We ran HSE on LuTl2InCl6 (R3) (on the lattice of ScTl2InCl6) and found that its theoretical VBM–CBM gap is 4.2 eV.